Computed values

Compound	Symmetry	experiment	Functional	Result
tetragonal CrMn2GeC	I4/mcm	-	DFT-r2SCAN	E_hull 60 meV per atom; atomisation energy per atom 4.34 eV/atom; density of states at the Fermi energy 0.52 per eV per atom; band value of the electronic specific heat coefficient 6.20 mJ/(mol K²); mass per unit volume 6.90 g/cc
Ba2Au3Sn6	P-62m	-	DFT-r2SCAN	E_hull 74 meV per atom; atomisation energy per atom 3.55 eV/atom; density of states at the Fermi energy 0.33 per eV per atom; band value of the electronic specific heat coefficient 8.6 mJ/(mol K²); mass per unit volume 8.50 g/cc; E_form (SOC) -0.478 eV/atom
CePt4P2	Pnma	-	DFT-r2SCAN	E_hull 15 meV per atom; atomisation energy per atom 5.76 eV/atom; density of states at the Fermi energy 0.48 per eV per atom; band value of the electronic specific heat coefficient 7.84 mJ/(mol K²); mass per unit volume 13.63 g/cc; E_form (SOC) -0.943 eV/atom
Ca2Ir3PdSn4	P-4m2	-	DFT-r2SCAN	E_hull 40 meV per atom; atomisation energy per atom 4.81 eV/atom; density of states at the Fermi energy 0.65 per eV per atom; band value of the electronic specific heat coefficient 15.4 mJ/(mol K²); mass per unit volume 9.48 g/cc; E_form (SOC) -0.529 eV/atom
monoclinic Na2CaIrO4	P2/m	-	DFT-r2SCAN	E_hull 47 meV per atom; atomisation energy per atom 4.64 eV/atom; density of states at the Fermi energy 0.21 per eV per atom; band value of the electronic specific heat coefficient 4.00 mJ/(mol K²); mass per unit volume 5.93 g/cc; E_form (SOC) -1.818 eV/atom
cubic Sr4CaB3N6	Im-3m	-	DFT-r2SCAN	E_hull 15 meV per atom; atomisation energy per atom 5.28 eV/atom; density of states at the Fermi energy 0.48 per eV per atom; band value of the electronic specific heat coefficient 15.7 mJ/(mol K²); mass per unit volume 3.84 g/cc
NiSe	R-3m	NiSe (phase not stated): cohesive energy 728 kJ/mol (heats of formation), density 7.2 g/cm³ (300 K)	r2SCAN+rVV10	E_hull 65 meV per atom; atomisation energy per atom 4.10 eV/atom; density of states at the Fermi energy 0.74 per eV per atom; band value of the electronic specific heat coefficient 3.50 mJ/(mol K²); mass per unit volume 6.45 g/cc
orthorhombic Pd6Al5	Immm	-	DFT-r2SCAN	E_hull 75 meV per atom; atomisation energy per atom 4.69 eV/atom; density of states at the Fermi energy 0.33 per eV per atom; band value of the electronic specific heat coefficient 8.5 mJ/(mol K²); mass per unit volume 7.88 g/cc